Compound, Space group, System, Theory, Remark, Lowest optical phonon frequency at Γ (imaginary shown as negative) [cm-1]
Ba₂LuPO₆, Fm3̄m, -, BEEF-vdW, -, 135.3
HfMoS₃Te, P3m1, ε_biax = +1.6% in the (0001) plane, r2SCAN+rVV10, -, 23.35
ordered Ga₀.₇₅Al₀.₂₅As₀.₅Sb₀.₅, P3m1, ε_biax = -3% in the (112̄0) plane, PET-MAD-S 1.6 (machine-learned potential), -, 40.60
Fr₂SnCl₄, I4/mmm, -, PBEsol, doubtful, 22.92